First-principles data

[r²SCAN+rVV10] cubic PbPo (Fm-3m), (111) surface plane, top layer half a plane of Po, then Pb: surface relaxation Δz of the outer Po atoms (relative to the slab center, outward positive) = 0.07 Å
[r²SCAN+U] double perovskite WNiCa2O6, (010) surface plane, top layer O, then O: surface relaxation Δz of the outer O atoms (relative to the slab center, outward positive) = -0.09 Å
[r2SCAN meta-GGA] TbAl4 (Imma), (011) surface, ending in half a plane of Al over Al and Al: surface relaxation Δz of the outer Al atoms (relative to the slab center, outward positive) = -0.41 Å
[r2SCAN meta-GGA] MgO, (210) surface plane, top layer half a plane of MgO, then MgO: surface relaxation Δz of the outer Mg atoms (relative to the slab center, outward positive) = -0.05 Å, surface relaxation Δz of the outer O atoms (relative to the slab center, outward positive) = 0.03 Å
[r2SCAN meta-GGA] orthorhombic MoZrSi (Pnma), (100) surface plane, top layer Si, then Mo: surface relaxation Δz of the outer Si atoms (relative to the slab center, outward positive) = -0.07 Å
[r²SCAN+rVV10] rhombohedral SbSiSe3 (R-3), (0001) surface plane, top layer 3 Se, then Si: surface relaxation Δz of the outer Se atoms (relative to the slab center, outward positive) = 0.01 Å
[r2SCAN meta-GGA] hexagonal Sn5Ba (P6/mmm), (0001) surface plane, top layer half a plane of Ba, then 2 Sn: surface relaxation Δz of the outer Ba atoms (relative to the slab center, outward positive) = -0.41 Å
[r²SCAN+rVV10] monoclinic Bi5La6Te (C2/m), (131) surface plane, top layer Bi5La6Te, then Bi5La6Te: surface relaxation Δz of the outer La atoms (relative to the slab center, outward positive) = -0.13 Å, surface relaxation Δz of the outer Bi atoms (relative to the slab center, outward positive) = 0.10 Å, surface relaxation Δz of the outer Te atoms (relative to the slab center, outward positive) = 0.05 Å
[r²SCAN+rVV10] Ba7SnBi2O2 (I4/mmm), (001) surface, ending in Ba over Bi: surface relaxation Δz of the outer Ba atoms (relative to the slab center, outward positive) = -0.14 Å
[r2SCAN meta-GGA] cubic BN, (110) surface plane, top layer BN, then BN: surface relaxation Δz of the outer B atoms (relative to the slab center, outward positive) = -0.21 Å, surface relaxation Δz of the outer N atoms (relative to the slab center, outward positive) = 0.00 Å
[r²SCAN+rVV10] BiCuSe2 (Pnma), (102) surface, ending in Se over 2 Cu: surface relaxation Δz of the outer Se atoms (relative to the slab center, outward positive) = 0.13 Å
[r2SCAN meta-GGA] Nb, (100) surface plane, top layer Nb, then Nb: surface relaxation Δz of the outer Nb atoms (relative to the slab center, outward positive) = -0.18 Å
[r2SCAN meta-GGA] D0a Ni3Nb, (100) surface plane, top layer Ni3Nb, then Ni3Nb: surface relaxation Δz of the outer Nb atoms (relative to the slab center, outward positive) = -0.07 Å, surface relaxation Δz of the outer Ni atoms (relative to the slab center, outward positive) = -0.05 Å
[r²SCAN+rVV10] KMo3Te3 (P63/m), (10-10) surface, ending in Te over K, Te and Mo: surface relaxation Δz of the outer Te atoms (relative to the slab center, outward positive) = 0.01 Å
[r2SCAN meta-GGA] trigonal Cu2ScLaSi2 (P-3m1), (10-10) surface plane, top layer CuSi, then LaSc: surface relaxation Δz of the outer Cu atoms (relative to the slab center, outward positive) = -0.21 Å, surface relaxation Δz of the outer Si atoms (relative to the slab center, outward positive) = -0.10 Å
[r²SCAN+rVV10] monoclinic PdSr2Sb2 (C2/m), (20-1) surface plane, top layer Sb, then Sr: surface relaxation Δz of the outer Sb atoms (relative to the slab center, outward positive) = 0.05 Å
[r2SCAN meta-GGA] Ti4SiN2 (Cmcm), (100) surface, ending in Ti4SiN2 over Ti4SiN2: surface relaxation Δz of the outer N atoms (relative to the slab center, outward positive) = -0.19 Å, surface relaxation Δz of the outer Si atoms (relative to the slab center, outward positive) = 0.19 Å
[r2SCAN meta-GGA] alpha′-Ag3In (Pm-3m), (110) surface, ending in half a plane of AgIn over 2 Ag: surface relaxation Δz of the outer Ag atoms (relative to the slab center, outward positive) = -0.18 Å, surface relaxation Δz of the outer In atoms (relative to the slab center, outward positive) = -0.06 Å